Computed values

PBEsol+DMFT at 600 K, paramagnetic gives Cu4Mn3FeIn8O20 [Pmm2] (double counting: following, kelvin: 600) a gap in the paramagnetic DMFT spectral function of 0.9 eV, a maximum persistent local magnetic moment along one axis in the paramagnetic state (DMFT) of 4.68 Bohr magnetons and a largest instantaneous local magnetic moment along one axis from DMFT of 4.71 Bohr magnetons.
r²SCAN+DMFT at 600 K with a fixed double counting, paramagnetic gives NaCr4N4 [I4/m] (double counting: fixed, bands: r2scan, kelvin: 600) a gap in the paramagnetic DMFT spectral function of 0.0 eV, a DFT+DMFT mass enhancement factor of 1.46, a DMFT Sommerfeld coefficient per mole of formula units of 19.6 mJ/(mol K²), a maximum persistent local magnetic moment along one axis in the paramagnetic state (DMFT) of 0.39 Bohr magnetons and a largest instantaneous local magnetic moment along one axis from DMFT of 1.98 Bohr magnetons.
r²SCAN+DMFT at 600 K with a fixed double counting, paramagnetic gives HfMnSiH [P4/nmm] (double counting: fixed, bands: r2scan, kelvin: 600) a gap in the paramagnetic DMFT spectral function of 0.0 eV, a maximum persistent local magnetic moment along one axis in the paramagnetic state (DMFT) of 1.77 Bohr magnetons and a largest instantaneous local magnetic moment along one axis from DMFT of 2.46 Bohr magnetons.
r²SCAN+DMFT at 600 K with a fixed double counting, paramagnetic gives V5Te8 [C2/m] a gap in the paramagnetic DMFT spectral function of 0.0 eV, a largest instantaneous local magnetic moment along one axis from DMFT of 2.70 Bohr magnetons and a maximum persistent local magnetic moment along one axis in the paramagnetic state (DMFT) of 2.36 Bohr magnetons.
PBEsol+DMFT at 600 K with a fixed double counting, paramagnetic predicts that Co5AlSi2 [P4/mmm] (double counting: fixed, bands: pbesol, kelvin: 600) has a gap in the paramagnetic DMFT spectral function of 0.0 eV, a maximum persistent local magnetic moment along one axis in the paramagnetic state (DMFT) of 1.50 Bohr magnetons and a largest instantaneous local magnetic moment along one axis from DMFT of 1.79 Bohr magnetons.